Calculated properties

formula; space group; method; calculated least direct gap [eV]; quasiparticle weight at valence top; quasiparticle weight at conduction bottom
cubic titanium(IV) pyrophosphate; Pa-3; GW (G0W0 from r²SCAN); 5.51; 0.74; 0.72